Calculated properties

## wadsleyite (magnesium orthosilicate) [Imma, no. 74], electron carriers
HSE06 + SOC results
Seebeck coefficient S at T = 300 K and doping concentration 1e+18 cm⁻³: -375 μV/K
Seebeck coefficient S at T = 300 K and doping concentration 1e+19 cm⁻³: -187 μV/K
Seebeck coefficient S at T = 300 K and doping concentration 1e+20 cm⁻³: -56 μV/K

## YGa₄ [P2₁/m, no. 11]
r2SCAN results
average interband dielectric loss factor ε″ over the 800–2500 nm band: 28

## CuCNSe [R3m, no. 160]
vdW-DF-cx results
K_0: 43 GPa

## Fe₆Ti₄O₁₅ [P1̄, no. 2]
r2SCAN+U results
effective DOS N_v (T = 300 K): 4.3e+20 cm⁻³
spacing between the uppermost valence band and the next one of like spin: 0.00 eV
energy distance to the opposite-spin VBM: 1.08 eV

## Hf₆Pd₇Ga₁₆ [Fm3̄m, no. 225]
r2SCAN results
CIELAB lightness: 80
a*: -2
b* value: 1
chroma in the CIE L*a*b* colour space: 2

## TiTaN [P4/mmm, no. 123]
r2SCAN results
magnitude of e²qQ/h at the Ta site: 790 MHz
highest nuclear quadrupole resonance frequency of tantalum: 169 MHz
electric field gradient (EFG) V_zz at nitrogen nuclei: 0.51 ×10²¹ V/m²
electric field gradient asymmetry η at the nitrogen nucleus: 0.00
magnitude of e²qQ/h at the N site: 0.252 MHz
highest nuclear quadrupole resonance frequency of nitrogen: 0.189 MHz

## BaPt2P3 [P21/c], O on P's site, site 4e at 0.07 0.12 0.57, in the growth that favours it most
r2SCAN with HSE06 band edges results
remark: further charges may be stable
formation energy E_f of the defect with charge +1 for a Fermi level at the top of the valence band: 2.13 eV

## VSnTeS₂Se [Cm, no. 8]
HSE06 results
remark: doubtful: it includes the strain energy of another functional's geometry
ΔE_f: -0.5 eV/atom